Simulation summary

## Na2NiSnF8 (Cmmm)
r2SCAN+U results
energy of formation: -2.72 eV/atom

## Ag2CdSnSe2S2 (C2)
DD-RSH-CAM with spin-orbit coupling results
theoretical band gap: 1.33 eV

## Ge2Bi2Te5 (R3m)
r2SCAN+rVV10 results
lattice constant a: 4.262 Å
lattice constant c: 54.34 Å

## Fr4AmO5 (C2)
r2SCAN meta-GGA results
energy above hull: 22 meV/atom
density: 7.79 g/cm³
formation energy with spin-orbit coupling: -1.864 eV/atom

## Sr2AsI(11-20) surface (R-3m), 4.6-Å-thick slab
r2SCAN meta-GGA results
surface energy: 0.58 J/m2

## Y4GaSiN (Cmcm)
r2SCAN meta-GGA results
volume: 23.0 Å³/atom

## Ra2Cr2OSe2F2 (I4/mmm)
r2SCAN meta-GGA results
states at Fermi level with spin-orbit coupling: 0.11 per eV per atom

## interface of In0.0625Al0.625Ga0.3125N with GaN on GaN(0001)
HSE06+SOC results
electron barrier from the first layer into the second: -0.521 eV
theoretical first layer's gap: 4.174 eV
theoretical second layer's gap: 3.223 eV

## LiAg3Mn2O6 (C2/m)
r2SCAN+U results
distance to the next valence band of its spin: 0.00 eV

## TiVSn4 (I4/mcm)
r2SCAN meta-GGA results
site moments (Ti): -1.02 μB
site moments (V): 1.83 μB

## K2SiAs2 (Ibam), at a temperature of 600 K
r2SCAN+rVV10 results
median speed (heat carriers along the worst direction): 1.5 km/s
median lifetime (heat carriers along the worst direction): 3.5 ps

## BaSi2P2 (P4_2mc)
r2SCAN meta-GGA results
static permittivity: 16.0

## SiC (P3m1)
WC results
theoretical band gap: 0.00 eV
observed: SiC (4H, P63mc): band gap = 3.2 eV (298 K)

## ordered Rb0.5Na0.5TlCl2 (P2/m)
r2SCAN+rVV10 results
quadrupole coupling size (Na): 0.537 MHz
highest NQR line (Na): 0.289 MHz

## BaPtAuBi2 (P2_1/m)
HSE06 hybrid DFT results
density of states within about 0.2 eV of the Fermi level: 0.331 states/eV per atom

## spiroffite-type Co2Te3O8, at a temperature of 600 K
r2SCAN+U results
lattice thermal conductivity (a): 1.6 W/(m K)
lattice thermal conductivity (b): 1.4 W/(m K)
lattice thermal conductivity (c): 1.7 W/(m K)

## SrSi7P10 (P1), Si interstitial
r2SCAN with HSE06 band edges results
remark: further charges may be stable
transition level above valence band (+2/+1): 1.28 eV
transition level below conduction band (+2/+1): 0.08 eV
transition level above valence band (+1/0): 1.34 eV
transition level below conduction band (+1/0): 0.02 eV

## Na2CuGaF6 (C2/m)
r2SCAN+D4 results
remark: without LO-TO splitting
top optical phonon: 569 cm-1

## SnSO4 (Pnma)
r2SCAN+rVV10 results
shear modulus: 16.5 GPa
Young's modulus: 41.7 GPa
Poisson ratio: 0.26
density: 4.31 g/cm³
hydrostatic bulk modulus: 26.4 GPa
universal anisotropy index: 0.82
observed: density = 4.15 g/cm³ (orthorhombic, 298 K)

## ordered Ta0.5Nb1.5Ga (Cmmm)
r2SCAN meta-GGA results
electrons per atom (filled shells, Ga 4p): 2.3
band centre from the Fermi level (filled shells, Ga 4p): -2.91 eV

## Ba2Mg4InGa3 (P-4m2)
r2SCAN meta-GGA results
unscreened plasma energy of free electrons: 4.42 eV
least unscreened plasma energy over polarisations: 3.76 eV
lowest plasmon: 10.74 eV
sunlight absorbed by an opaque piece: 40 %
daylight through a 10 nm film: 30 %
width of hyperbolic range: 0.00 eV

## Ag2PbSnCl6 (R3)
DFT (PBEsol) results
mean electron mass: 0.94 m_e

## Ga6AlN6Sb (R3m)
DFT (PBEsol) results
volume: 13.2 Å³/atom

## Ni2FeRhO6 (R3)
r2SCAN+U results
magnetisation: 0.82 T
spin polarisation at Fermi level: 100 %